Crystal & Space group & Theory & Result \\
\hline
FeCo$_2$Rh$_3$ & Cmmm, no. 65 & r²SCAN & conventional cell volume (12 atoms) 157.3 Å³ \\
CaLaIr & I4mm, no. 107 & rMS-RPBEl & conventional cell volume (Z = 2) 176.1 Å³; volume per atom 29.35 Å³ \\
Nd3B2N4 & Immm & r²SCAN & conventional cell volume (Z = 2) 241.7 Å³ \\
Zr$_2$NbCN$_2$ & I4mm, no. 107 & PBEsol & conventional cell volume (12 atoms) 139.6 Å³; volume per atom 11.63 Å³ \\